Computed values

r²SCAN gives Zn2PtMgAc (Imm2, #44) a number of electrons in occupied 3d states per Zn atom of 10 and a centroid of the occupied Zn 3d PDOS (EF = 0) of -7.41 eV.